intermetallic ZrAuGa (space group P-6m2) | r2SCAN meta-GGA (remark: metallic, and in good metals electrons carry most of the heat) | κ_e (Wiedemann–Franz, 300 K) 13 W/m-K | Pugh's ductility index (B/G) 1.98 | speed of sound (longitudinal) 4.66 km/s | transverse sound velocity 2.56 km/s | average speed of sound 2.85 km/s | θ_D 321 K | minimum lattice thermal conductivity 0.78 W/m-K
NiPd4Al5 (space group P4/mmm) | r2SCAN meta-GGA (remark: metallic, and in good metals electrons carry most of the heat) | κ_e (Wiedemann–Franz, 300 K) 92 W/m-K | Pugh's ductility index (B/G) 2.71 | speed of sound (longitudinal) 5.86 km/s | transverse sound velocity 2.91 km/s | average speed of sound 3.27 km/s | θ_D 407 K | minimum lattice thermal conductivity 1.1 W/m-K
intermetallic YHfIr2 (space group P4/mmm) | r2SCAN meta-GGA (remark: metallic, and in good metals electrons carry most of the heat) | κ_e (Wiedemann–Franz, 300 K) 32 W/m-K | Pugh's ductility index (B/G) 2.87 | speed of sound (longitudinal) 4.13 km/s | transverse sound velocity 2.01 km/s | average speed of sound 2.26 km/s | θ_D 254 K | minimum lattice thermal conductivity 0.64 W/m-K
MnP-type zirconium monotelluride (space group Pnma), absolute temperature 300 K | r2SCAN meta-GGA (remark: metallic, and in good metals electrons carry most of the heat; the lattice part leaves out scattering by electrons, so may be too high) | κ_e (Wiedemann–Franz, 300 K) 9.1 W/m-K | κ_L ∥ a (within one 100 nm grain) 6.0 W/m-K | κ_L ∥ b (within one 100 nm grain) 4.7 W/m-K | c-axis lattice thermal conductivity of a single 100 nm grain 3.9 W/m-K
intermetallic Mo2NiRu (space group P4/mmm) | r2SCAN meta-GGA (remark: metallic, and in good metals electrons carry most of the heat) | κ_e (Wiedemann–Franz, 300 K) 56 W/m-K | Pugh's ductility index (B/G) 2.25 | speed of sound (longitudinal) 6.46 km/s | transverse sound velocity 3.41 km/s | average speed of sound 3.81 km/s | θ_D 474 K | minimum lattice thermal conductivity 1.3 W/m-K
intermetallic PdAg2 (space group C2/m) | r2SCAN meta-GGA (remark: metallic, and in good metals electrons carry most of the heat) | κ_e (Wiedemann–Franz, 300 K) 360 W/m-K | Pugh's ductility index (B/G) 3.21 | speed of sound (longitudinal) 4.07 km/s | transverse sound velocity 1.91 km/s | average speed of sound 2.15 km/s | θ_D 252 K | minimum lattice thermal conductivity 0.68 W/m-K
intermetallic Sc2PdAg (space group P4/mmm) | r2SCAN meta-GGA (remark: metallic, and in good metals electrons carry most of the heat) | κ_e (Wiedemann–Franz, 300 K) 43 W/m-K | Pugh's ductility index (B/G) 3.01 | speed of sound (longitudinal) 4.71 km/s | transverse sound velocity 2.26 km/s | average speed of sound 2.54 km/s | θ_D 284 K | minimum lattice thermal conductivity 0.72 W/m-K
intermetallic SrAg2Au3 (space group P6/mmm) | r2SCAN meta-GGA (remark: metallic, and in good metals electrons carry most of the heat) | κ_e (Wiedemann–Franz, 300 K) 49 W/m-K | Pugh's ductility index (B/G) 3.17 | speed of sound (longitudinal) 3.35 km/s | transverse sound velocity 1.58 km/s | average speed of sound 1.78 km/s | θ_D 191 K | minimum lattice thermal conductivity 0.47 W/m-K